First-principles data

formula	symmetry	case	functional	volume [Å³ per atom]
Na2YbCl4	I4/mmm	-	PET-OMat-S (machine-learned potential)	28.8
InAl2NAs2	P3m1	-0.5% biaxial strain in the (0001) plane	PBEsol	20.0
Fr2K2OBrCl	I4mm	-	r2SCAN	35.7
ordered La3In0.5Ga0.5	P4/mmm	-	r2SCAN	31.4